DFT results

HfTiSn2O6 [R3m], gap: G0W0
functional: G0W0@r2SCAN
calculated G0W0 direct quasiparticle gap: 3.67 eV